First-principles data

Within r²SCAN, ScCuAs₂O₇ in C2, #5 (remark: signs depend on the cell's orientation) is found to have an ionic Pockels tensor component r41^ion of -7.47 pm/V, an ionic Pockels tensor component r43^ion of -1.36 pm/V, an ionic Pockels tensor component r22^ion of 3.34 pm/V, an ionic Pockels tensor component r52^ion of 3.96 pm/V, an ionic Pockels tensor component r61^ion of -2.93 pm/V and an ionic Pockels tensor component r63^ion of -0.24 pm/V.

Rb₂S₂ in P6̄2m, #189 was studied in r²SCAN and r²SCAN+rVV10 (remark: signs depend on the cell's orientation), where its ionic Pockels tensor component r11^ion equals -0.22 pm/V.

Within r²SCAN and r²SCAN+rVV10, Nb3SBr7 in P3m1 (remark: signs depend on the cell's orientation) is found to have an ionic Pockels tensor component r33^ion of -0.17 pm/V, an ionic Pockels tensor component r51^ion of -1.18 pm/V, an ionic Pockels tensor component r13^ion of -0.74 pm/V and an ionic Pockels tensor component r22^ion of -0.23 pm/V.

Within r²SCAN, Cu3VSe2S2 in Cmm2 (remark: signs depend on the cell's orientation) is found to have an ionic Pockels tensor component r33^ion of -0.05 pm/V, an ionic Pockels tensor component r23^ion of -0.09 pm/V, an ionic Pockels tensor component r51^ion of 0.14 pm/V, an ionic Pockels tensor component r42^ion of -0.23 pm/V and an ionic Pockels tensor component r13^ion of 0.40 pm/V.

Within r²SCAN, SrBa₃Si₈O₈N₈ in P1, #1 (remark: signs depend on the cell's orientation) is found to have an ionic Pockels tensor component r53^ion of -0.46 pm/V, an ionic Pockels tensor component r31^ion of -0.34 pm/V, an ionic Pockels tensor component r61^ion of -0.40 pm/V, an ionic Pockels tensor component r21^ion of -0.14 pm/V, an ionic Pockels tensor component r51^ion of -0.23 pm/V and an ionic Pockels tensor component r62^ion of 0.03 pm/V.

MoMg₂CaN₄ in Pmn2₁, #31 was studied in r²SCAN (remark: signs depend on the cell's orientation), where its ionic Pockels tensor component r13^ion equals -0.31 pm/V, its ionic Pockels tensor component r51^ion equals -0.06 pm/V, its ionic Pockels tensor component r33^ion equals -0.03 pm/V, its ionic Pockels tensor component r23^ion equals 0.00 pm/V and its ionic Pockels tensor component r42^ion equals 0.06 pm/V.